First-principles data

We ran PET-MAD-S 1.6 (machine-learned potential) on a neutral Zn-on-Cd antisite in MgCdZnSe3 [P63mc] (36-atom cell, from the pure elements) and found that its formation energy is -0.26 eV. We ran DFT-r2SCAN on a neutral Ge self-interstitial in ordered Sn0.5Ge0.1Si0.4 [Cm, no. 8] (30-atom supercell, referenced to the pure elements) and found that its formation energy is 3.35 eV. We ran r2SCAN+SOC on a neutral Au vacancy in Sc2AuGa3 [P3m1] (36-atom cell, from the pure elements) (remark: doubtful: it includes the strain energy of another functional's geometry) and found that its formation energy is 2.65 eV. When a neutral Pt antisite on the Ge site (site 1 of 3) in Ti4Pt4Ge3Si [Cm, no. 8] (36-atom supercell, referenced to the pure elements) is calculated with MACE-MPA-0 (machine-learned potential), the formation energy is 1.06 eV. We ran DFT-PBEsol on a neutral C interstitial defect in TaP [I4_1md, no. 109] (Ta-rich environment, 36 atoms per supercell) (remark: doubtful) and found that its formation energy is 3.18 eV. We ran DFT-r2SCAN on a neutral vacancy on the Ge sublattice in ordered Sn0.5Ge0.25Si0.25 [Ama2, no. 40] (32-atom supercell, referenced to the pure elements) and found that its formation energy is 0.35 eV. When a neutral vacancy on the Al sublattice in luzonite Ga0.75Al0.25As [P-43m, no. 215] (Al-rich) is calculated with DFT-r2SCAN, the formation energy is 4.26 eV. When a neutral vacancy on the Zr sublattice in FeZrCl6 [P-31c, no. 163] (Zr-rich) is calculated with r2SCAN+rVV10, the formation energy is 7.40 eV. When a neutral vacancy on the Ga sublattice (site 2 of 3) in ordered In0.375Ga0.625P [Amm2, no. 38] (32-atom supercell, referenced to the pure elements) is calculated with MACE-MPA-0 (machine-learned potential), the formation energy is 2.64 eV. When a neutral vacancy on the P sublattice in Mg2VO3(PO4) [Cm, no. 8] (P-rich) is calculated with DFT-r2SCAN, the formation energy is 11.85 eV. We ran MACE-MPA-0+D3(BJ) (machine-learned potential) on a neutral vacancy on the O sublattice (site 5 of 9) in La2Y3LuO9 [P3m1, no. 156] (45-atom supercell, referenced to the pure elements) and found that its formation energy is 6.05 eV. When a neutral Al antisite on the Ir site in IrCuAl6 [P4/mmm, no. 123] (32-atom supercell, referenced to the pure elements) is calculated with BEEF-vdW (remark: doubtful: it includes the strain energy of another functional's geometry), the formation energy is 1.75 eV.